Calculated properties

r2SCAN+rVV10 predicts that Rb₂TcI₄Br₂ in I4/mmm has a total spin moment per formula unit of 0.00 μB.

r2SCAN gives BaLuCuCoO₅ in P4mm (remark: another spin order may be lower) a total spin moment per formula unit of 3.76 μB.